Computed values

| Formula | Functional | u_rms(O) along a at 298 K [Å] | O rms displacement from equilibrium along b, ⟨u_b²⟩^(1/2), at 298 K [Å] | Root mean square atomic displacement (O, ∥ c, 298 K) [Å] |
|---|---|---|---|---|
| orthorhombic perovskite TbScO3 | r²SCAN | 0.076 | 0.088 | 0.079 |
| MnVO3-I | r2SCAN+U | 0.074 | 0.076 | 0.080 |